We ran HSE06 + spin-orbit coupling on the Ga0.875In0.125Sb/Ga0.75In0.25Sb interface, strained to GaSb (001) and found that its conduction band offset ΔE_c (positive if lower in Ga0.875In0.125Sb) is -0.0192 eV, its valence band offset ΔE_v (positive if lower in Ga0.75In0.25Sb) is -0.0341 eV, its calculated bandgap of Ga0.875In0.125Sb is 0.453 eV and its calculated bandgap of Ga0.75In0.25Sb is 0.400 eV.